Computed values

Li₈SF₆ in R-3 was studied in GGA-PBEsol, where its volume of the conventional unit cell (hexagonal axes) equals 474.1 Å³, its number of formula units Z equals 3 and its volume per atom equals 10.54 Å³. Within r²SCAN, WRe3Be8 in P3m1 is found to have a unit cell volume (Z = 1) of 118.6 Å³. Sr4Li4AlSn3 in P3m1 was studied in GGA-PBEsol, where its cell volume (Z = 1) equals 328.9 Å³ and its volume per atom equals 27.41 Å³. In₂BNP₂ in Cm was studied in optPBE-vdW, where its unit-cell volume equals 212.1 Å³ and its number of formula units Z equals 2. GeSnSbCl in Amm2 was studied in GGA-PBEsol, where its cell volume V (8 atoms) equals 196.2 Å³. Ag₂CuPS₄ in I-42m was studied in HSE06, where its volume of the unit cell (48 atoms) equals 981.1 Å³. Within r²SCAN, CsCo₂TaSe₆ in P-31m is found to have a cell volume V of 280.2 Å³ and a number of formula units Z of 1. tetragonal PbTiO3 in P4mm was studied in PBE+U, where its volume of the conventional unit cell (Z = 1) equals 70.32 Å³. C6H9IS3 in P-1 was studied in r2SCAN+rVV10, where its volume of the conventional unit cell equals 510.7 Å³ and its number of atoms in the cell equals 38. Within GGA-PBEsol, Sc₆Sn₂SiTe₃ in C2/m is found to have a unit cell volume (Z = 2) of 571.8 Å³ and a volume per atom of 23.82 Å³. Within GGA-PBE, InAuO in Cmme is found to have a unit cell volume of 258.8 Å³, a number of atoms in the cell of 12 and a volume per atom of 21.57 Å³. CGa₄Cl₆O in R3m was studied in LDA, where its conventional cell volume (hexagonal axes, 36 atoms) equals 835.2 Å³. BaSr2Ni6O12 in P-6 was studied in PBE+U, where its cell volume (21 atoms) equals 239.8 Å³. CuInClBr in Amm2 was studied in rev-vdW-DF2, where its volume of the unit cell (8 atoms) equals 200.1 Å³. Sc₂InGaN₄ in Cmmm was studied in PET-OMAD-S (machine-learned potential), where its unit cell volume equals 178.4 Å³, its number of formula units Z equals 2 and its volume per atom equals 11.15 Å³. Cs2KRbAu2P2 in Pm was studied in r2SCAN+D3(BJ)-ATM, where its cell volume (8 atoms) equals 254.0 Å³ and its volume per atom equals 31.75 Å³.